Formula, Symmetry, Method, Remark, Result
intermetallic LiCu₄Sn, F4̄3m, r²SCAN, -, total spin moment per formula unit 0.00 μB
NiPt2B, Pnma, r²SCAN, -, magnetic moment per formula unit 0.55 μB
intermetallic FePd₆Ag₃, P2₁/m, r²SCAN, -, net moment per formula unit 4.64 μB
intermetallic FeCo₃PtNi₃, Pmm2, GGA-PBEsol, another spin order may be lower, total magnetization per formula unit 10.03 Bohr magnetons
Mo₃ReS₈ (molybdenum rhenium sulfide), P6̄m2, PBE+D3(BJ), -, total magnetic moment 0.28 μB/formula unit
intermetallic MnPd₂, Cmmm, r²SCAN, -, total spin moment per formula unit 0.00 μB
LuZnAsO, R-3m, HSE, -, magnetic moment 0.00 μB per formula unit
Sr₃Cr₂MoO₉ (strontium chromium molybdenum oxide), P6₃/mmc, r²SCAN, -, total magnetic moment 0.00 μB per formula unit